[DSH] MgCdSn4O6 (space group Pm): calculated lowest direct band-gap energy E_dir = 1.956 eV
[HSE06+D3] BiSeCl (space group Pmmn): calculated lowest direct band-gap energy E_dir = 1.888 eV
[HISS] MgHg2Te3 (space group Cc): calculated lowest direct band-gap energy E_dir = 1.316 eV, hole conductivity effective mass (directional harmonic mean) = 0.213 m₀
[rSCAN] ordered Si0.5Ge0.5 (space group P-4m2): calculated lowest direct band-gap energy E_dir = 0.693 eV
[M11-L] Ca4TeSF4 (space group Cmmm), uniaxially strained by +1.2% along [010]: calculated lowest direct band-gap energy E_dir = 3.192 eV
[LDA] RbCdCl2Br (space group P4/mmm), uniaxially strained by -1% along [001]: calculated lowest direct band-gap energy E_dir = 1.612 eV
[HSE] Ti2N2S (space group P-3m1) (remark: doubtful): calculated lowest direct band-gap energy E_dir = 1.402 eV
[HSE] Hg2Mg3SSe4 (space group R3m), uniaxially strained by +1.6% along [0001]: calculated lowest direct band-gap energy E_dir = 1.029 eV, energy relative to the unstrained structure = 1.201 meV atom⁻¹, tension-positive uniaxial stress = 1.055 GPa
[HISS+SOC] In2Ga2PSb3(11-20) surface (space group P3m1), 6.5 Å thick film: calculated lowest direct band-gap energy E_dir = 1.280 eV
[r²SCAN+D3(BJ)] Cu2SnCl6 (space group R3), (0001) plane strained biaxially by +1.5%: calculated lowest direct band-gap energy E_dir = 0.988 eV
[LDA] CdZn4SSe4(100) surface (space group I-4m2), 8.0 Å thick film: calculated lowest direct band-gap energy E_dir = 1.567 eV
[HSE] zinc-blende CuI: calculated lowest direct band-gap energy E_dir = 2.602 eV [lab value: band gap = 2.95 eV (sphalerite, 298 K, direct)]
[TASK] In2O3 (space group Cmc2_1), ε_biax = +3% in the (001) plane, all other strains zero: calculated lowest direct band-gap energy E_dir = 2.445 eV [lab value: unstrained In2O3 (Ia-3): band gap = 2.6 eV]
[GAM] KNO2 (space group C2): calculated lowest direct band-gap energy E_dir = 2.664 eV
[r²SCAN50] In2GaP2As (space group I-4m2): calculated lowest direct band-gap energy E_dir = 3.425 eV
[HSE] Sc2LuAlO6 (space group R-3): calculated lowest direct band-gap energy E_dir = 6.359 eV